Within r²SCAN+rVV10, CoGa<sub>2</sub>VTe<sub>6</sub> (Pc) is found to have a net spin moment of 0.00 μ_B/atom.
Np<sub>2</sub>Pt<sub>2</sub>Tl (P4/mbm) was studied in PBEsol+SOC (remark: not the ground state), where its net spin moment equals 1.26 μ_B/atom.
RbCdVF<sub>6</sub> (Imma) was studied in r²SCAN+U, where its net spin moment equals 0.00 μ_B/atom.
CaIrTeO<sub>6</sub> (P-31c) was studied in r2SCAN, where its net spin moment equals 0.00 μ_B/atom.
Within r2SCAN, GdCuSb<sub>2</sub> (P4/nmm) is found to have a net spin moment of 0.00 μ_B/atom.
MnCN<sub>2</sub> (P-6m2) (on the lattice of FeCN2) was studied in HSE06, where its net spin moment equals 0.00 μ_B/atom.
Within r²SCAN+U, TlNiPdF5 (Imma) is found to have a net spin moment of 0.00 μ_B/atom.
Within HSE06, MgMn<sub>3</sub>STe<sub>3</sub> (C2) is found to have a net spin moment of 0.00 μ_B/atom.